Calculated properties

| Crystal | Symmetry | Method | Vibrational free energy (50 K) [meV/atom] | Vibrational free energy (100 K) [meV/atom] | Vibrational free energy (200 K) [meV/atom] | Vibrational free energy (298 K) [meV/atom] | Vibrational free energy (600 K) [meV/atom] | Vibrational free energy (1000 K) [meV/atom] |
|---|---|---|---|---|---|---|---|---|
| Cs2LiLuCl6 | Fm-3m | r2SCAN+rVV10 | 24 | 18 | -8 | -45 | -201 | -468 |
| Co2C | Pnnm | r2SCAN | 65 | 64 | 55 | 39 | -48 | -218 |
| Ag2TeCl6 | R-3 | r2SCAN+rVV10 | 22 | 14 | -14 | -54 | -220 | -499 |
| CsNdO2 | P63/mmc | r2SCAN | 38 | 34 | 17 | -11 | -137 | -363 |
| columbite-type MgNb2O6 | - | r2SCAN | 73 | 72 | 65 | 51 | -26 | -183 |
| Li4NpO5 | I4/m | r2SCAN | 63 | 62 | 54 | 39 | -46 | -214 |
| Be2TeSe | P-4m2 | r2SCAN | 55 | 53 | 40 | 19 | -83 | -275 |
| α-ZnP2 | P43212 | r2SCAN | 49 | 47 | 35 | 13 | -91 | -287 |